We ran r2SCAN+rVV10 on monoclinic Sn4O5F6 [C2/m] and found that its formation energy per atom is -2.3 eV atom⁻¹. We ran BEEF-vdW on MgCdHg2Se4 [P4mm] and found that its formation energy per atom is -0.4 eV atom⁻¹. We ran r2SCAN+rVV10 on CaLuLiS3 [C2/m] and found that its formation energy per atom is -2.3 eV atom⁻¹. We ran vdW-DF-cx on rhombohedral CsIrS2 [R-3m] and found that its formation energy per atom is -0.9 eV atom⁻¹. When orthorhombic K3InP2 [Ibam] is calculated with r2SCAN+rVV10, the formation energy per atom is -0.5 eV atom⁻¹. We ran PET-OMat-S (machine-learned potential) on cubic Y3PbB [Pm-3m] and found that its formation energy per atom is -0.5 eV atom⁻¹. When orthorhombic TiTa5NiPt [Pmm2] is calculated with SevenNet-0 (machine-learned potential), the formation energy per atom is -0.2 eV atom⁻¹. We ran DFT-r2SCAN on triclinic LiBaHg2F8 [P-1] and found that its formation energy per atom is -2.3 eV atom⁻¹.